Simulation summary

When MnZn4S5 (space group P3m1, No. 156) is calculated with r²SCAN, the unit cell volume is 399.0 Å³ and the number of formula units Z is 2.
When Ga2Li2S3Se (space group C2, No. 5) is calculated with GGA-PBEsol, the unit cell volume is 327.7 Å³, the number of atoms in the cell is 16 and the volume per atom is 20.48 Å³.
We ran GGA-PBEsol on ZrHf3C2N2 (space group R3m, No. 160) and found that its volume of the unit cell (hexagonal axes) is 286.9 Å³ and its number of atoms in the cell is 24.
When ZrMgN2 (space group R-3m, No. 166) is calculated with r²SCAN, the cell volume V (hexagonal axes) is 137.6 Å³ and the number of formula units Z is 3.